BiIn₂SbTe₆ (Cm), shear strain of +4.5% between the [100] and [010] directions by r2SCAN+D3(BJ) => minimum optical phonon frequency ω_min at the Γ point (imaginary modes negative) 33.50 cm^-1
Rb2HSeI (P21/m) by PET-OMAD-S+D3(BJ) (machine-learned potential) (remark: doubtful: it relaxed to a cell whose proportions differ from the given one's by over 8%) => minimum optical phonon frequency ω_min at the Γ point (imaginary modes negative) 21.14 cm^-1
VReS₃Se (P3m1), at the lattice parameters of WReS₃Se by rVV10 (remark: doubtful: the cells may be in different spin or electronic states, so their differences needn't come from the stated change) => minimum optical phonon frequency ω_min at the Γ point (imaginary modes negative) 23.00 cm^-1
Ba₂MgS₂I₂ (I4/mmm) by PET-OMat-S+D3(BJ) (machine-learned potential) => minimum optical phonon frequency ω_min at the Γ point (imaginary modes negative) 53.76 cm^-1, directionally averaged lattice thermal conductivity κL at 300 K 1.641 W m-1 K-1, κ_lat ⊥ c at 300 K 2.113 W m-1 K-1, phonon thermal conductivity along the c-axis at 300 K 0.698 W m-1 K-1, average κL at 300 K (isotopically pure) 1.663 W m-1 K-1
SnIn2Se2Te2 (R3m) by r2SCAN+rVV10 => minimum optical phonon frequency ω_min at the Γ point (imaginary modes negative) 29.62 cm^-1
CrFe₂I₆ (C2/m) by rVV10 => minimum optical phonon frequency ω_min at the Γ point (imaginary modes negative) -36.03 cm^-1
PbO2 (C2/m), at 3 GPa by DFT (r2SCAN) => minimum optical phonon frequency ω_min at the Γ point (imaginary modes negative) 75.99 cm^-1
CsRb₅Au₂Br₄ (C2/m) by DFT (r2SCAN) => minimum optical phonon frequency ω_min at the Γ point (imaginary modes negative) 32.38 cm^-1, mean electronic dielectric constant ε∞ 2.783, zero-frequency electronic refractive index (directional average) 1.668
BaPdSiGe₂ (I4mm), (100) biaxial strain, ε = +2% by DFT (r2SCAN) => minimum optical phonon frequency ω_min at the Γ point (imaginary modes negative) 98.75 cm^-1
Li₂AgAsS₄ (I4̄2m), (100) biaxial strain, ε = +4.5% by DFT (r2SCAN) => minimum optical phonon frequency ω_min at the Γ point (imaginary modes negative) 52.62 cm^-1, mean electronic dielectric constant ε∞ 5.245, zero-frequency electronic refractive index (directional average) 2.290
Hf₃Te₂ (I4/mmm), (001) biaxial strain, ε = +1.5% by r2SCAN+D3(BJ) => minimum optical phonon frequency ω_min at the Γ point (imaginary modes negative) 57.77 cm^-1
Si₂Ge₃C (Imm2), (001) biaxial strain, ε = -0.5% by DFT (r2SCAN) => minimum optical phonon frequency ω_min at the Γ point (imaginary modes negative) 105.0 cm^-1